Simulation summary

Task: estimate the r2SCAN with the coupling to phonons result for Ge1 S3 Sc4 in Cmmm (spin-orbit: if heavy).
Answer: r2SCAN electronic specific heat coefficient γ, including any spin-orbit correction 9.11 mJ/(mol K²)

Task: estimate the r2SCAN with the coupling to phonons result for Ca1 Ge1 Ru1 in P4/nmm.
Answer: r2SCAN electronic specific heat coefficient γ, including any spin-orbit correction 2.91 mJ/(mol K²)

Q: What does r2SCAN with the coupling to phonons give for B1 Cu1 Sc1 Se2 Ti1 in P3m1 (spin-orbit: if heavy)?
A: The r2SCAN electronic specific heat coefficient γ, including any spin-orbit correction is 7.41 mJ/(mol K²).

Q: What does Eliashberg theory (on r2SCAN's linear response, with PBEsol's spin-orbit correction) give for In1 Ni4 Sb1 in Cmcm?
A: The r2SCAN electronic specific heat coefficient γ, including any spin-orbit correction is 10.37 mJ/(mol K²), the r2SCAN superconducting critical temperature from the anisotropic Eliashberg equations with any spin–orbit coupling (SOC) correction applied is 0.0 K, the electron-phonon interaction constant λ is 0.21, the T_c (isotropic Migdal–Eliashberg) is 0.0 K, the r2SCAN λ⟨ω²⟩ with spin-orbit correction where applied is 77 meV² and the logarithmic average phonon frequency ω_log in r2SCAN, including any spin-orbit correction is 16.6 meV.